When monoclinic Ag2 In1 in C2/c is calculated with r2SCAN, the elastic constant C11 is 121 GPa, the elastic constant C12 is 68.0 GPa, the elastic constant C13 is 66.4 GPa, the elastic constant C22 is 114 GPa, the elastic constant C23 is 68.6 GPa and the elastic constant C33 is 125 GPa. We ran r2SCAN on hexagonal C1 F1 Mg1 O3 Rb1 in P-62m (remark: signs depend on the cell's orientation) and found that its piezoelectric matrix element d11 (strain-charge form) is 1.2 pC/N. We ran PBEsol on the hexagonal Au2 In1 Sb1(11-20) surface in P-6m2 (8.6 Å slab) and found that its E_surf is 0.75 J/m^2. When monoclinic Ge1 Mg2 N4 Si1 in Pc is calculated with r2SCAN, the total (electronic + ionic) dielectric constant is 8.5. When trigonal Ac1 Li1 O6 Pu1 in P312 is calculated with r2SCAN, the electric field gradient (EFG) Vzz at oxygen nuclei is 5.04 ×10²¹ V/m², the asymmetry parameter η of the O EFG tensor is 0.36, the magnitude of CQ(O) is 3.12 MHz and the maximum oxygen nuclear quadrupole resonance (NQR) frequency is 0.913 MHz. We ran r2SCAN on monoclinic La1 O8 Rb1 W2 in C2/m and found that its E above hull is 0.0 meV/atom, its cohesion energy is 6.38 eV atom⁻¹, its density ρ is 6.77 g/cm^3 and its ΔHf (incl. SOC) is -2.755 eV atom⁻¹. We ran r²SCAN+U on a chemically disordered alloy of Mn2.333Ni0.667V2O8 in Cmce and found that its ΔH_mix is 3.2 meV/atom, its alloy interaction parameter is 0.079 eV per shared site, its density ρ is 4.37 g/cm^3 and its excess volume relative to Vegard's law is -0.1 %. We ran r²SCAN+rVV10 with HSE06 band edges on R-3m AgScO2(01-12) on I-42d SiO2(110) and found that its band offset VBM(film) − VBM(substrate) is 2.07 eV and its band offset CBM(film) − CBM(substrate) is -2.24 eV. We ran r²SCAN shifted to the HSE06 gap on monoclinic Cl1 Ge1 La1 O3 in C2/m and found that its optical absorption edge at 1 μm⁻¹ (direct transitions only) is 6.07 eV, its calculated optical absorption onset relative to Eg is 0.29 eV, its optical absorption edge at 10 μm⁻¹ (direct transitions only) is 6.39 eV, its optical absorption coefficient for vertical transitions at a wavelength of 589 nm is 0.00 per μm and its theoretical maximum power conversion efficiency of a 0.5 μm thick solar cell from direct absorption is 0.0 %. We ran r²SCAN+rVV10 with HSE06 band edges on Rb2SnCl6 (110) on top of GaAs (110) and found that its band offset VBM(film) − VBM(substrate) is -3.10 eV and its band offset CBM(film) − CBM(substrate) is -0.629 eV. When monoclinic In1 O6 Sb1 Zn2 in C2/c is calculated with r2SCAN, the NN Zn–O separation is 1.91 Å, the NN Sb–O separation is 1.96 Å and the NN In–O separation is 2.07 Å. When Rh(111) on LiYF4(112) (scheelite structure) is calculated with r²SCAN+rVV10 (remark: this method failed a lab check: a work of adhesion's change between two substrates), the interface separation energy is 0.58 J/m^2, the work of adhesion (limited to the metal's work of cohesion) is 0.58 J/m^2 and the contact angle θ is 141 °. When NaV2O5 in Pmmn is calculated with r²SCAN+U, the VB1–VB2 splitting in the spin channel of the VBM is 0.00 eV. When monoclinic As1 Ge3 P2 in C2/m is calculated with r²SCAN+rVV10, for its lowest face, the surface energy γ is 0.16 J/m^2 and the surface ionisation energy (IE) for this crystal face is 5.34 eV. When hexagonal LiZnSb in P63mc is calculated with r2SCAN, the ε_inf is 14.4, the ionic part of the relative permittivity is 11.7, the refractive index n is 3.80, the birefringence Δn is 0.156, the optical reflectivity at photon energies below Eg is 0.340 and the electronic part of the polarisability (αel) is 11.8 Å³ per formula unit. When Zr3Al2 in P42/mnm is calculated with r2SCAN, the rigidity modulus is 68.7 GPa, the E is 171 GPa, the Poisson's ratio ν is 0.24, the density ρ is 5.32 g/cm^3, the B is 111 GPa and the universal anisotropy factor AU is 0.28. As measured, Zr3Al2 (P42/mnm) has a density of 5.34 g/cm³ (X-ray density).